First-principles data

Compound, Symmetry, System, Method, Remark, Result
MoO3, Pc, -, r2SCAN+rVV10, elastically unstable, stiffness coefficient c44 -72.6 GPa; stiffness coefficient c55 18.6 GPa; stiffness coefficient c66 -22.0 GPa; stiffness coefficient c15 -1.1 GPa; stiffness coefficient c25 -25.1 GPa; stiffness coefficient c35 -25.8 GPa
CsAlTe2, C2, at the lattice parameters of CsGaTe2, r²SCAN, -, min. optical phonon freq. at Γ (imag. as negative) 18.86 1/cm; average high-frequency dielectric constant 3.805; static refractive index n(0) averaged over directions 1.951
Tl3Nd2DyS6, C2/m, -, r2SCAN+rVV10 shifted to the HSE06 gap, 4f levels left out, computed absorption threshold measured from the band-gap energy 0.83 eV; direct optical absorption onset E_onset at 10 μm⁻¹ 3.75 eV; absorption coefficient at 589 nm from direct transitions 0.00 per μm; ideal PCE at 0.5 μm absorber thickness (direct transitions only) 3.1 %
Mn6TeO12, R-3, -, r²SCAN, -, stabilisation energy of spiral magnetic order with respect to the lowest-energy collinear order 0.0 meV per magnetic atom; twist rate of the spin spiral 0 ° per nm; deviation from collinearity of the nearest mutually rotated spins in the spin spiral 0.00 °
C16H14O7, P-1, -, r2SCAN+SOC, -, valence-band spin splitting 0.00 meV; valence-band spin-splitting coefficient α 0.00 eV Å; conduction-band spin splitting Δc 0.00 meV; spin-splitting coefficient α for conduction electrons 0.00 eV Å
Ga4SnO8, C2/m, -, HSE06, -, computed bandgap energy 4.05 eV
Ti4CuZn, P4/mmm, -, PBEsol+DMFT, -, largest local d moment surviving at long times in the paramagnet 0.128 Bohr magnetons; largest equal-time local magnetic moment of any d shell 1.695 Bohr magnetons; m*/m_band 1.179
BaIn2Se4, Fddd, "In_Se center, Wyckoff site 32h, x = 0.02, y = 0.09, z = 0.75", r2SCAN+rVV10 with HSE06 band edges, further charges may be stable, 300 K emission peak width (FWHM) for capture of a CBM electron by the +2 charge state 0.35 eV
Lu6WO12, R-3, -, r²SCAN, -, high-frequency dielectric constant 4.39; ionic dielectric constant 19.3; optical index n 2.10; refractive index anisotropy (Δn) 0.045; electronic zero-frequency reflectivity R(0) 0.125; electronic part of the polarisability (αel) 30.7 Å³ per formula unit
Sr3Al2SnO9, P-3m1, -, r²SCAN, -, N(EF) including spin-orbit coupling 0.39 per eV per atom
BiAlBr6, R-3, -, TASK, -, conduction-band effective mass 0.91 m₀
Mg2SnSiP4, I-4, "(001) surface, ending in half a plane of MgSn over 2 P, from the bulk band edges", HSE06, -, surface EA 3.67 eV
Cs2GeVF6, Fm-3m, -, r2SCAN+U, -, computed lowest direct bandgap 2.53 eV
Zr4RhCo, I422, "neutral B_i center, 24-atom supercell", r²SCAN, -, electronic DOS in a window of about ±0.4 eV centered on the Fermi energy 0.997 states/eV per atom
C14H10N2NiO4S4, P-1, -, HSE06, -, computed bandgap energy 1.85 eV
BaSrSn2N4, I-4, under uniaxial strain of -0.5% in the [110] direction, r²SCAN, -, c lattice constant 7.862 Å; crystal density 6.042 g/cm3; ⟨dNN⟩ 2.224 Å; shortest bond length from Ba to its first coordination sphere 2.718 Å; longest Ba bond length in the first coordination shell 2.718 Å; strain averaged over the two transverse directions 0.242 %